First-principles data

DFT-r2SCAN run on orthorhombic Co1 Cs2 S2 (Ibam, no. 72) finished: mean field temperature = 404 K, Curie Weiss temperature = -387 K, magnon bandwidth = 76 meV, fastest magnon speed = 37 km/s, slowest magnon speed = 2.5 km/s
r2SCAN+rVV10 run on AgTiF6 (C2/m) finished: mean field temperature = 27 K, Curie Weiss temperature = -24 K, magnon bandwidth = 15 meV, fastest magnon speed = 11 km/s, slowest magnon speed = 0.98 km/s
r2SCAN+U run on rhombohedral Mn5 O8 (R-3m, no. 166) finished: mean field temperature = 221 K, Curie Weiss temperature = -45 K
DFT-r2SCAN run on tetragonal Fe2 O9 Rh1 Sr3 (P4/mmm, no. 123) finished: mean field temperature = 885 K, Curie Weiss temperature = 885 K, magnon bandwidth = 225 meV
DFT-r2SCAN run on monoclinic Fe2 La3 Si4 (C2/m, no. 12) finished: mean field temperature = 532 K, Curie Weiss temperature = -596 K, magnon bandwidth = 117 meV
DFT-r2SCAN run on triclinic Mn1 O8 W2 Y1 (P-1, no. 2) finished: mean field temperature = 185 K, Curie Weiss temperature = -41 K, magnon bandwidth = 142 meV, fastest magnon speed = 5.5 km/s
DFT-r2SCAN run on monoclinic Cr3 Cs1 Se8 V2 (C2/m, no. 12) finished: mean field temperature = 774 K, Curie Weiss temperature = 371 K, magnon bandwidth = 321 meV, fastest magnon speed = 7.5 km/s, slowest magnon speed = 3.2 km/s
DFT-r2SCAN run on orthorhombic Co1 Na2 S2 (Ibam, no. 72) finished: mean field temperature = 475 K, Curie Weiss temperature = -496 K, magnon bandwidth = 90 meV, fastest magnon speed = 40 km/s
DFT-r2SCAN run on hexagonal Cl12 Na5 V3 (P-62m, no. 189) finished: mean field temperature = 101 K, Curie Weiss temperature = 101 K
r2SCAN+rVV10 run on orthorhombic Ba2 Gd1 In1 Se5 (Cmc2_1, no. 36) finished: mean field temperature = 3.8 K, Curie Weiss temperature = -4.2 K
r2SCAN+U+rVV10 run on triclinic Br8 Cr1 Cs1 Sn2 (P-1, no. 2) finished: mean field temperature = 4.6 K, Curie Weiss temperature = -4.6 K, magnon bandwidth = 0.79 meV, fastest magnon speed = 0.85 km/s
DFT-r2SCAN run on triclinic Fe2 Li6 O7 (P-1, no. 2) finished: mean field temperature = 601 K, Curie Weiss temperature = -581 K, magnon bandwidth = 80 meV, fastest magnon speed = 32 km/s, slowest magnon speed = 7.0 km/s
r2SCAN+U+rVV10 run on cubic I8 Na6 V1 (Fm-3m, no. 225) finished: mean field temperature = 0.67 K, Curie Weiss temperature = -2.0 K, magnon bandwidth = 0.23 meV
DFT-r2SCAN run on orthorhombic Ag1 Pd4 V1 (Pmmm, no. 47) finished: mean field temperature = 522 K, Curie Weiss temperature = -385 K, magnon bandwidth = 201 meV
DFT-r2SCAN run on trigonal Ca1 O6 Ru1 Sn1 (P-31c, no. 163) finished: mean field temperature = 278 K, Curie Weiss temperature = 278 K, magnon bandwidth = 106 meV
r2SCAN+U+rVV10 run on trigonal I2 Mn1 (P-3m1, no. 164) finished: mean field temperature = 17 K, Curie Weiss temperature = 7.6 K, magnon bandwidth = 3.1 meV, fastest magnon speed = 0.52 km/s [measured: Curie-Weiss temperature = -4 K (fit 35-200 K)]
DFT-r2SCAN run on tetragonal Co1 La2 N1 Pt1 (P4/mmm, no. 123) finished: mean field temperature = 834 K, Curie Weiss temperature = 327 K, magnon bandwidth = 708 meV
r2SCAN+U run on monoclinic Co1 La2 O6 Sn1 (C2/m, no. 12) finished: mean field temperature = 19 K, Curie Weiss temperature = -30 K
DFT-r2SCAN run on monoclinic Ba3 Li1 O6 Rh1 (C2/c, no. 15) finished: mean field temperature = 18 K, Curie Weiss temperature = 18 K, magnon bandwidth = 11 meV
DFT-r2SCAN run on 4H-BaRhO3 (P6_3/mmc, no. 194) finished: mean field temperature = 540 K, Curie Weiss temperature = 540 K, magnon bandwidth = 730 meV
DFT-r2SCAN run on tetragonal Cr3 Rh4 V1 (I4/mmm, no. 139) finished: mean field temperature = 1320 K, Curie Weiss temperature = -1040 K
DFT-r2SCAN run on hexagonal Ag5 Ca3 F12 (P-62m, no. 189) finished: mean field temperature = 165 K, Curie Weiss temperature = 165 K, magnon bandwidth = 396 meV